Crystal, Symmetry, Case, Functional, Adsorption energy of O by RPBE [eV]
NbSiSb(001) surface, "P4/nmm, no. 129", slab: large, RPBE, 1.13